DFT results

r2SCAN+rVV10 with HSE06 band edges predicts that an anti-ThCr2Si2-type Gd₂BiO₂(101) contact on orthorhombic BiVO₄(010) (remark: this method failed a lab check: a barrier's change between two metals on one substrate; 4f levels left out) has a φ_Bn of 0.243 eV and a φ_Bp of 3.31 eV.
PBE0 gives α-Bi₂O₂(SeO₃) a calculated minimum direct band gap of 5.12 eV.
r2SCAN+rVV10 predicts that C₉H₅N₃ in P2₁/c, No. 14 has a ⟨V_Bader⟩(C) of 9.7 Å3, a ⟨V_Bader⟩(H) of 6.4 Å3 and a ⟨V_Bader⟩(N) of 18.2 Å3.
r2SCAN gives a disordered solid solution of Cu₂ZnSi₀.₅Sn₀.₅S₄ in Pmn2₁, No. 31 a formation enthalpy of -0.61 eV atom⁻¹.
DD-RSH-CAM gives a substitutional zirconium impurity at the yttrium site (Zr_Y) in YAgSe₂ in P2₁2₁2₁, No. 19 an E(+/0) - E_VBM of 1.57 eV, an E_CBM - E(+/0) of 0.76 eV, an E(0/−) - E_VBM of 2.23 eV and an E_CBM - E(0/−) of 0.09 eV.
r2SCAN with HSE06 band edges predicts that hydrogen at an interstitial site (Hᵢ) in HfGeO₄ in I4₁/a, No. 88 has an E(+/−) - E_VBM of 4.34 eV and an E_CBM - E(+/−) of 1.87 eV.
r2SCAN predicts that the Ca_Y–Y_Ca double antisite in CaY₂S₄ in Pnma, No. 62 (charge: 0) has a formation energy of a pair of neighbouring anti-site defects of 0.29 eV.
HSE06 gives Cs₂TeSe₄ in C2/m, No. 12 a calculated E_g of 1.66 eV.
r2SCAN+rVV10 predicts that CaMg₂I₆ in C2/m, No. 12 has a formation energy relative to the convex hull of 11 meV atom⁻¹, a cohesive energy (E_coh) of 3.04 eV atom⁻¹, a density of 4.31 g/cc and a formation energy E_f calculated with spin–orbit coupling (SOC) of -1.401 eV atom⁻¹.
PBEsol gives Zr₂Ti₂Zn in Cmmm, No. 65 (remark: without LO-TO splitting) a highest Γ-point phonon frequency of 238 cm⁻¹.
PET-OMAD-S (machine-learned potential) predicts that FeB-type HfSi (external pressure of 2.5 GPa) has a lowest zone-centre optic mode frequency (negative when imaginary) of 110.8 cm⁻¹.
r2SCAN predicts that In₂AlNSb₂ in P3m1, No. 156 (external pressure of 4 GPa) has a lattice parameter a of 4.066 Å, a unit cell dimension c of 10.22 Å, a density of 5.833 g/cc, a mean nearest-neighbour (NN) spacing of 2.345 Å, a minimum first-shell distance around N of 1.846 Å and a longest N bond length in the first coordination shell of 1.846 Å.
r2SCAN+U gives Ag₂NiPdO₄ in P2/m, No. 10 a number of electrons in occupied 2p states per O atom of 5.0 and an occupied O 2p band center relative to the Fermi level of -4.47 eV.
r2SCAN shifted to the HSE06 gap with spin–orbit coupling gives Ba₄Bi₂S in I4/mmm, No. 139 a calculated blueshift of the absorption onset from the bandgap of 0.12 eV, a direct absorption onset at α = 10 μm⁻¹ of 1.22 eV, an α_direct at λ = 589 nm of 30 per μm and a photovoltaic efficiency limit of a 0.5 μm film from direct optical transitions of 17.7 %.
r2SCAN+rVV10 gives Y₂C in P-3m1, No. 164 a bulk modulus B of 63 GPa.
r2SCAN gives Y4HfN5 in I4 a bulk modulus B of 181 GPa.
r2SCAN with HSE06 band edges gives a gallium vacancy (V_Ga) in ordered Ga₀.₂₅Al₀.₇₅N in Cm, No. 8 (at the chemical potential limit most favorable to the defect) a defect formation energy at the valence band maximum (q = +3) of 4.68 eV, a defect formation energy at the valence band maximum (q = +2) of 6.08 eV, a defect formation energy at the valence band maximum (q = 0) of 7.09 eV, a defect formation energy at the valence band maximum (q = -1) of 9.13 eV, a defect formation energy at the valence band maximum (q = -2) of 11.60 eV and a defect formation energy at the valence band maximum (q = -3) of 14.83 eV.
r2SCAN gives HfIrCu in Cmcm, No. 63 a CIELAB lightness L* of 78, a colour parameter a* of 3, a CIELAB b* of 7 and a C*_ab of 7.
r2SCAN gives Y5Al3 in P63/mcm a V_zz(Al) of 2.52 ×10²¹ V/m², an asymmetry parameter η of the Al EFG tensor of 0.32, a modulus of the aluminum nuclear quadrupole coupling e²Qq/h of 8.95 MHz and a highest-frequency Al NQR line of 2.63 MHz.
r2SCAN predicts that La₅Ga₂ in Ibam, No. 72 has a real dielectric function ε_1(633 nm) of -8.0 and an imaginary part of the relative permittivity at 633 nm of 27.
r2SCAN predicts that AlNbO₄ in P2/c, No. 13 (at a temperature of 600 K) has a phonon frequency below which 50% of the heat is carried of 105 cm⁻¹ and a phonon frequency below which 90% of the heat is carried of 390 cm⁻¹.
r2SCAN+rVV10 predicts that Y₅Si₂Te₂ in Cmce, No. 64 has a ρ × λ (worst axis) of 40.1 ×10⁻¹⁶ Ω m² and a charge-current spin polarization P_j of 2 %.
r2SCAN+U predicts that Ba₃Al₂MoO₈ in P-3m1, No. 164 has an average on-site plus induced spin moment μ_s per Mo of 2 μ_B.
HSE06 predicts that CuGaSiTe₄ in I-4, No. 82 has a calculated E_g of 1.49 eV.